When tetragonal ordered Ta0.5Nb0.5W3 (space group No. 123) (under biaxial strain of +1% in the (001) plane) is calculated with PBEsol+DMFT (remark: doubtful: the k-mesh, or the interpolation on it, may be too coarse), the γ is 3.496 mJ/(mol K²).
We ran PBEsol+DMFT on hexagonal Sc2Co3Si (space group No. 194) and found that its γ is 15.762 mJ/(mol K²).
We ran PBEsol+DMFT on tetragonal LiNbPt2 (space group No. 123) and found that its γ is 6.424 mJ/(mol K²).
When monoclinic Ta5Ni (space group No. 12) is calculated with PBEsol+DMFT, the γ is 13.644 mJ/(mol K²).
We ran PBEsol+DMFT on tetragonal TiNb4C4 (space group No. 87) and found that its γ is 12.654 mJ/(mol K²).
We ran PBEsol+DMFT on tetragonal Nb2Se (space group No. 129) and found that its γ is 4.692 mJ/(mol K²).
When monoclinic NbB (space group No. 11) is calculated with PBEsol+DMFT, the γ is 1.276 mJ/(mol K²). In experiments on NbB (Cmcm), the Sommerfeld coefficient is 1.55 mJ/(mol K²).
We ran PBEsol+DMFT on V2AlC MAX phase (space group P63/mmc) (+4.5% uniaxial strain along [1-100], other dimensions held) and found that its γ is 6.968 mJ/(mol K²). In the lab, unstrained V2AlC (MAX phase, P63/mmc) shows a Sommerfeld coefficient of 9.08 mJ/(mol K²) (low-temperature heat capacity).
We ran PBEsol+DMFT on MgPtNiAl (space group F-43m) and found that its γ is 5.364 mJ/(mol K²).
We ran PBEsol+DMFT on monoclinic Zr2VN2 (space group No. 12) and found that its γ is 5.905 mJ/(mol K²).
We ran PBEsol+DMFT on tetragonal VMoFe (space group No. 129) (at the lattice parameters of VCrFe) and found that its γ is 26.004 mJ/(mol K²).
We ran PBEsol+DMFT on tetragonal Sc2NiAg (space group No. 123) and found that its γ is 7.920 mJ/(mol K²).
We ran PBEsol+DMFT on tetragonal Co2B (space group No. 140) (uniaxial [110] strain of -0.5%) and found that its γ is 32.07 mJ/(mol K²). In the lab, unstrained Co2B (I4/mcm) shows a Sommerfeld coefficient of 13.401 mJ/(mol K²).
We ran PBEsol+DMFT on monoclinic V2Nb2S5Se3 (space group No. 6) and found that its γ is 34.21 mJ/(mol K²).
When Ruddlesden–Popper Sr3V2O7 (space group I4/mmm) is calculated with PBEsol+DMFT, the γ is 18.66 mJ/(mol K²).
When tetragonal CaRhCoP2 (space group No. 119) (under biaxial strain of +0.75% in the (100) plane) is calculated with PBEsol+DMFT, the γ is 9.895 mJ/(mol K²).